Computed values

Task: estimate the HSE06+D3 result for MgCd3I8 [P63mc].
Answer: magnetic moment 0.00 μB/atom

Task: estimate the r2SCAN result for V2RhPt3 [Pmm2].
Answer: magnetic moment 0.00 μB/atom

Q: What does r2SCAN give for MoCrMn [Imma]?
A: The magnetic moment is 0.53 μB/atom.

Task: estimate the r2SCAN+rVV10 result for In2VTe4 [P-3m1].
Answer: magnetic moment 0.00 μB/atom

Task: estimate the r2SCAN result for CaC [Immm].
Answer: magnetic moment 0.00 μB/atom

Task: estimate the r2SCAN result for W2MoReC4 [Amm2].
Answer: magnetic moment 0.00 μB/atom

Q: What does r2SCAN+U give for ZnInVF6 [C2]?
A: The magnetic moment is 0.22 μB/atom.

Task: estimate the r2SCAN+rVV10 result for PNO5 [Cc].
Answer: magnetic moment 0.00 μB/atom

Task: estimate the r2SCAN result for Fe4Co3 [C2/m].
Answer: magnetic moment 2.41 μB/atom

Task: estimate the r2SCAN+U result for AgCrF6 [P-1].
Answer: magnetic moment 0.12 μB/atom

Task: estimate the r2SCAN result for Al2SiSe [I-42d].
Answer: magnetic moment 0.00 μB/atom

Task: estimate the r2SCAN result for DyNi2Si [R-3m] (remark: 4f moments left out).
Answer: magnetic moment 0.00 μB/atom

Task: estimate the r2SCAN result for LiBiS2 [R-3m].
Answer: magnetic moment 0.00 μB/atom

Q: What does HSE06 give for MgZnInIrTeO8 [P21]?
A: The magnetic moment is 0.00 μB/atom.

Task: estimate the r2SCAN result for YMgNiZn [F-43m].
Answer: magnetic moment 0.00 μB/atom

Q: What does r2SCAN+rVV10 give for BiAsS3 [P212121]?
A: The magnetic moment is 0.00 μB/atom.

Q: What does LDA give for B19 TiAu martensite (-3% biaxial strain in the (100) plane, other dimensions held)?
A: The magnetic moment is 0.00 μB/atom.

Q: What does r2SCAN give for HfVW2O10 [Cm]?
A: The magnetic moment is 0.05 μB/atom.

Task: estimate the r2SCAN+rVV10 result for Y4Bi3 [I-43d].
Answer: magnetic moment 0.42 μB/atom

Q: What does r2SCAN+rVV10 give for C12H8Cl2CoN4 [Fdd2]?
A: The magnetic moment is 0.11 μB/atom.

Task: estimate the r2SCAN+rVV10 result for BaSrMnSe3 [Cmcm].
Answer: magnetic moment 0.00 μB/atom

Task: estimate the r2SCAN result for MgGa6GeAs8 [F-43m].
Answer: magnetic moment 0.00 μB/atom

Task: estimate the r2SCAN+rVV10 result for SrIn2As2 [P63/mmc].
Answer: magnetic moment 0.00 μB/atom

Q: What does rev-vdW-DF2 give for Bi4Te5S [Cm]?
A: The magnetic moment is 0.00 μB/atom.

Q: What does r2SCAN+U give for MnMoF5 [C2/c]?
A: The magnetic moment is 0.29 μB/atom.

Task: estimate the r2SCAN result for Fe5CoGe6 [P2/m].
Answer: magnetic moment 0.00 μB/atom

Q: What does PBEsol give for MnPt7Si2 [I4/mmm] (-1% uniaxial strain along [001])?
A: The magnetic moment is 0.42 μB/atom.

Q: What does r2SCAN give for TaW2MnB4 [Pmm2]?
A: The magnetic moment is 0.34 μB/atom.

Q: What does r2SCAN+rVV10 give for Ba2MnAuTe2F3 [C2/m]?
A: The magnetic moment is 0.00 μB/atom.

Task: estimate the r2SCAN+rVV10 result for Ta2ReMn [Fm-3m].
Answer: magnetic moment 0.00 μB/atom

Q: What does r2SCAN give for Y12Co6Ag [Im-3]?
A: The magnetic moment is 0.04 μB/atom.

Q: What does r2SCAN+rVV10 give for Y3AlC3 [Pmma]?
A: The magnetic moment is 0.00 μB/atom.